Simulation summary

When Si on the Al site in Al<sub>0.25</sub>Hf<sub>0.125</sub>O<sub>0.625</sub> glass (⟨…⟩ over sites) is calculated with HSE06 (remark: this method missed its lab check; a learned potential made the glass), the vertical trap level above the valence band edge for q = -1 → 0 is 1.38 eV and the vertical charge transition level below the CBM, charge -1 to 0 is 4.39 eV.
When Al on the Ti site in Ti<sub>0.3333</sub>O<sub>0.6667</sub> glass (⟨…⟩ over sites) is calculated with HSE06 (remark: this method missed its lab check; a learned potential made the glass), the vertical trap level above the valence band edge for q = 0 → -1 is 2.83 eV and the vertical charge transition level below the CBM, charge 0 to -1 is 1.41 eV.
When Yb on the La site in La<sub>0.4</sub>O<sub>0.6</sub> glass (⟨…⟩ over sites) is calculated with HSE06 (remark: this method missed its lab check; a learned potential made the glass; only 1 of 6 sites gave a value), the vertical trap level above the valence band edge for q = 0 → +1 is -0.24 eV and the vertical charge transition level below the CBM, charge 0 to +1 is 4.87 eV.